First-principles data

La2AgCu (P4/mmm), (110) surface, 7.9 Å film by r²SCAN -> ⟨d$_{NN}$⟩ 3.087 Å, geometric slab thickness excluding atomic radii 5.256 Å, shortest interatomic contact 2.934 Å
GaTh$_{5}$Se$_{4}$ (I4/m, no. 87) by r2SCAN+rVV10 -> V$_{zz}$ at the Ga nucleus 3.49 ×10²¹ V/m², EFG asymmetry parameter η at the Ga site 0.00, Ga NQCC (absolute value) 14.4 MHz, maximum gallium nuclear quadrupole resonance (NQR) frequency 7.21 MHz, V$_{zz}$ at the Se nucleus 1.00 ×10²¹ V/m², EFG asymmetry parameter η at the Se site 0.15